DFT (r2SCAN) gives Ca1 Cd1 P1 in C2/m a volume of 24.2 Å³/atom. DFT (PBEsol) gives Ga3 Mn1 Ni4 in R-3m a volume of 11.8 Å³/atom. DFT (LDA) predicts that a V_Li^{0} center in K2 Li2 S1 Se1 in P4mm (24 atoms per supercell) has a net spin moment of the cell of 0.951 μB and a largest spin moment on one atom of 0.102 μB. r²SCAN+rVV10 predicts that a-Al0.29Hf0.28Y0.22Zr0.21O1.745 (remark: a learned potential made the glass) has an electronic dielectric constant of 4.01 and a static dielectric constant of 18.0. r²SCAN+U predicts that TlCoO3 in Pnma has a density of 10.00 g/cm³. HSE06 with spin–orbit coupling predicts that valence-band holes in F1 Na5 O16 Si4 Y4 in I-4 (remark: The holes are so heavy that they may hop rather than move in bands, which the calculation assumes) has a highest power factor over relaxation time (300 K) of 9.2 ×10¹⁰ W/(m K² s), a highest power factor over relaxation time (600 K) of 12 ×10¹⁰ W/(m K² s) and a highest power factor over relaxation time (900 K) of 13 ×10¹⁰ W/(m K² s). r²SCAN+rVV10 gives NaCl-type ThP(100)/tetragonal CdZnTe2(001) [zincblende (100)] (remark: this method failed a lab check: work of separation) a work of separation of 0.82 J/m². DFT (r2SCAN) gives the Rh 3d level in cubic Laves phase LaRh2 (reference: rhodium, in space group 225) a binding energy from the Fermi level of 306.59 eV, a binding energy shift of -0.61 eV, an initial state part of the shift of -0.84 eV and a screening part of the shift of 0.23 eV.